r²SCAN run on InZr5 [P-62m] finished: free-carrier plasma energy without interband screening = 2.46 eV, lowest unscreened intraband plasma energy over electric-field directions = 2.29 eV, position of the lowest plasmon resonance = 16.20 eV, −ε_1/ε_2 at 633 nm = 0.20, solar energy absorption of an opaque layer = 38 %, VLT (10 nm film) = 19 %